DFT results

At the MACE-MPA-0 (machine-learned potential) level, TiWN2 (titanium tungsten nitride) in P-6m2, No. 187 shows a unit cell volume (4 atoms) of 39.12 Å³.